DFT results

orthorhombic RuSc$_{2}$Zr in Immm | r²SCAN | quadrupole coupling size (Zr) 23.6 MHz | highest NQR line (Zr) 6.48 MHz | field gradient Vzz (Ru) -6.58 ×10²¹ V/m² | field gradient's asymmetry (Ru) 0.95 | quadrupole coupling size (Ru) 73.2 MHz | highest NQR line (Ru) 19.5 MHz